Crystal & Symmetry & experiment & Theory & Result \\
\hline
Fe2MnGa & Fm-3m & - & r2SCANh & spin moment at the Fe site 2.98 μB; spin moment at the Mn site 3.90 μB \\
magnetite (Fe3O4) & Fd-3m, no. 227 & ordered moment 3.6 μB (single crystal, for Fe, 298 K, B (octahedral) site, possibly 1.2% Ti, room temperature uncertain) & r²SCAN & spin moment at the Fe site 3.62 μB \\